Simulation summary

1. tetragonal barium hydride iodide (001) covered by cubic SiC2N4(100): r²SCAN+rVV10 with HSE06 band edges valence offset (film less substrate) -1.12 eV, conduction offset (film less substrate) 0.95 eV
2. BaAgPoF in P4/nmm: r²SCAN+rVV10 shifted to the HSE06 gap calculated onset above band gap 0.04 eV, onset of direct absorption at 10 per μm 2.80 eV, direct absorption at 589 nm 3.3 per μm, efficiency of an ideal solar cell 0.5 μm thick by direct absorption 26.9 %
3. Bi2FeMoO7 (31-1) surface in Cc: r²SCAN+rVV10 (remark: may be polar) surface energy 0.8 J/m²
4. Ti3BiN in Cmcm: r2SCAN meta-GGA states at Fermi level with spin-orbit coupling 0.72 per eV per atom
5. C15H12N4O2 in P-1: r²SCAN+rVV10 volume 9 Å³ per atom
6. La3GdO4Cl4 in Pmm2: r2SCAN meta-GGA energy above hull 7 meV/atom, cohesive energy 6.17 eV/atom, density 5.65 g/cm³
7. TlGaPaCl6 in P-31c: HSE06 hybrid DFT calculated least direct gap 3.39 eV
8. Ce2RuAl in P63cm: r2SCAN meta-GGA magnetic moment 0.2 μB per atom
9. Ge5C in P21: MS2 density of states within about 0.4 eV of the Fermi level 0.284 states/eV per atom
10. MnNiZn in Imm2: r2SCAN meta-GGA plasma frequency 6.14 eV, rms Fermi velocity 7.46 ×10⁵ m/s, resistivity times mean free path 11.1 ×10⁻¹⁶ Ω m², lowest plasma frequency 5.73 eV, highest plasma frequency 6.70 eV, resistivity times mean free path along best axis 7.75 ×10⁻¹⁶ Ω m²
11. NaLaCd2O4 in I4/mmm: r²SCAN shifted to the HSE06 gap calculated onset above band gap 1.01 eV, onset of direct absorption at 10 per μm 3.83 eV, direct absorption at 589 nm 0.095 per μm, efficiency of an ideal solar cell 0.5 μm thick by direct absorption 6.4 %
12. AgPH2Se2 in C2/m: r²SCAN+rVV10 electron mass (at 13° from a) 0.34 m_e, electron mass (along b) 0.59 m_e, electron mass (at 13° from the normal to the ab plane) 0.88 m_e
13. La6In2ON in Fm-3m: r²SCAN+rVV10 permittivity at 633 nm (ε1) -6.8, permittivity at 633 nm (ε2) 18
14. CaNb2O(P4O13)(P2O7) in C2/m: r2SCAN meta-GGA electrons per atom (filled shells, Nb 4d) 2.5, band centre from the valence band top (filled shells, Nb 4d) -4.28 eV, electrons per atom (filled shells, P 3p) 1.1, band centre from the valence band top (filled shells, P 3p) -5.52 eV, electrons per atom (filled shells, O 2p) 5.0, band centre from the valence band top (filled shells, O 2p) -2.89 eV
15. hexagonal yttrium disilicide (10-10)/tetragonal BST50(110) [perovskite (100)] interface: r²SCAN+rVV10 shortest distance across 1.81 Å, interface dipole 0.25 eV
16. K2BiO3 in C2/m: r2SCAN meta-GGA calculated band gap 0.0 eV
17. CsCuBi2S4 in P21/m, Se substituting for S (next to 4 Bi), 1 in 16: DFT-LDA (remark: doubtful: the cells may differ in a second way, such as a distortion that only some of them made, so their differences needn't come from the stated change) calculated widest gap near the Fermi level 0.405 eV, calculated gap between filled and empty levels 0.405 eV
18. GeV4Se4S4 in F-43m: r2SCAN meta-GGA density 4.58 g/cm³, energy above competing phases 9 meV/atom, cohesive energy 4.39 eV/atom
19. monoclinic Pd5B2(201)/hexagonal barium aluminate (0001) interface: r²SCAN+rVV10 (remark: this method failed a lab check: work of separation) work of separation 1.28 J/m²
20. Ba2EuSbO6 in Fm-3m: PBE0 calculated least direct gap 4.56 eV
21. BaZn(SeO4)2 in R-3, 300 K: r2SCAN meta-GGA lattice thermal conductivity (a) 2.2 W/(m K), lattice thermal conductivity (b) 2.2 W/(m K), lattice thermal conductivity (c) 1.5 W/(m K)
22. CsLiTeI6 in P312: r²SCAN+rVV10 field gradient's asymmetry (Te) 0.00, field gradient Vzz (I) 61.2 ×10²¹ V/m², field gradient's asymmetry (I) 0.17, quadrupole coupling size (I) 1018 MHz, highest NQR line (I) 304 MHz
23. hexagonal tungsten mononitride (0001)/trigonal Ag2BaS2(0001) interface: r²SCAN+rVV10 (remark: this method failed a lab check: work of separation) work of separation 2.37 J/m²
24. Pb2NbO2(SeO3)2Cl in P21, sulfur dopant on a chlorine site (SCl): HSE06 hybrid DFT (remark: further charges may be stable) transition level above valence band (+3/+2) 1.46 eV, transition level below conduction band (+3/+2) 2.14 eV, transition level above valence band (+2/-1) 1.52 eV, transition level below conduction band (+2/-1) 2.08 eV
25. Zn2Sn2Sb3P in C2, electrons: HSE06+SOC Seebeck coefficient at 900 K (doping 1e+18 per cm³) -312 μV/K, Seebeck coefficient at 900 K (doping 1e+19 per cm³) -334 μV/K, Seebeck coefficient at 900 K (doping 1e+20 per cm³) -182 μV/K, Seebeck coefficient at 900 K (doping 1e+21 per cm³) -92 μV/K
26. MgNiF5 in P21/c: r²SCAN+U elastic constant (C11) 104 GPa, elastic constant (C12) 70.6 GPa, elastic constant (C13) 31.9 GPa, elastic constant (C22) 170 GPa, elastic constant (C23) 47.5 GPa, elastic constant (C33) 110 GPa
27. NiAlO2 in C2/m: HSE06 hybrid DFT volume 10 Å³ per atom
28. Yb4Mg4Fe3H22 in P-43m: r2SCAN meta-GGA (remark: has imaginary modes) most imaginary phonon frequency -60 cm-1
29. Li2NpBr6 in P-31m: r²SCAN+rVV10 effective density of valence states at 300 K 5.7e+19 per cm³, distance to the next valence band of its spin 0.23 eV, distance to the valence top of the other spin 0.84 eV
30. Sr2Mg6Ge3 in P-62m: r2SCAN meta-GGA wavelength (dip in reflectance) 650 nm, reflectance (dip in reflectance) 45 %
31. Ag8TeCl6 in R-3: r2SCAN meta-GGA electrons per atom (filled shells, Cl 3p) 5.6, band centre from the valence band top (filled shells, Cl 3p) -3.51 eV
32. Ni3Zr4S8 in P3m1: r2SCAN meta-GGA shear modulus 52 GPa, Young's modulus 131 GPa